Calculated properties

gallium antimonide GaSb by r²SCAN+rVV10 with the gap of HSE06, with independent particles => film's extinction coefficient k at 193 nm 2.59, film's refractive index n at 193 nm 0.95
Y2Fe2Ni15 (R-3m) by r²SCAN, with independent particles => film's extinction coefficient k at 193 nm 1.92, film's refractive index n at 193 nm 1.03
bismuth indium oxide BiIn<sub>2</sub>O<sub>5</sub> (C2/c) by r²SCAN, with independent particles => film's extinction coefficient k at 193 nm 1.00, film's refractive index n at 193 nm 2.15, thickness for an optical density of 3 at 193 nm 105 nm